CdZn3O4 [Pm, #6] by DFT-r2SCAN → volume of the unit cell 102.5 Å³, number of formula units Z 1
PbTaSe2 [P-6m2] by optB88-vdW → unit cell volume 99.40 Å³, number of formula units Z 1
Ba2TiNbO6 [P4/mmm, #123] by MACE-MPA-0 (machine-learned potential) → volume of the conventional unit cell (10 atoms) 137.9 Å³
Ba6Sr2CaZn3 [Cmm2, #35] by DFT-HSE06 → unit-cell volume (24 atoms) 1130 Å³, volume per atom 47.09 Å³
LaYNi2Te5 [P2/m] by r2SCAN+rVV10 → unit cell volume 523.8 Å³, number of formula units Z 2
WMn2In [P4/mmm, #123] by DFT-PBEsol → volume of the unit cell 56.06 Å³, number of formula units Z 1, volume per atom 14.02 Å³
1T-PdSe2 by BEEF-vdW → unit cell volume 63.77 Å³, number of formula units Z 1, volume per atom 21.26 Å³
K2FeIrO6 [Fm-3m, #225] by r2SCAN+U → unit-cell volume (40 atoms) 480.4 Å³
Ca2Pt3ZnGa4 [P-4m2, #115] by DFT-r2SCAN → volume of the unit cell (10 atoms) 187.3 Å³
Ba2CaLaSb2 [P-4m2, #115] by DFT-HSE06 → unit cell volume (6 atoms) 231.8 Å³, volume per atom 38.63 Å³
tetragonal BaTiO3 [P4mm, #99] by SOGGA → unit-cell volume 62.72 Å³, number of atoms in the cell 5, volume per atom 12.54 Å³
LiCl [P6_3/mmc, #194] by WC → unit cell volume 69.25 Å³, number of atoms in the cell 4, volume per atom 17.31 Å³
LiVMoO6 [Cm] by DFT-PBE → cell volume V 221.2 Å³, number of atoms in the cell 18, volume per atom 12.29 Å³
ordered Mg0.5Hg0.5Se [Cm, #8] by SevenNet-0 (machine-learned potential) → conventional cell volume 462.5 Å³, number of atoms in the cell 16
ZrNi4Zn [F-43m, #216] by DFT-PBEsol → conventional cell volume (Z = 4) 298.2 Å³
VW4C5 [P-6m2, #187] by MACE-MPA-0 (machine-learned potential) → unit cell volume (Z = 1) 100.8 Å³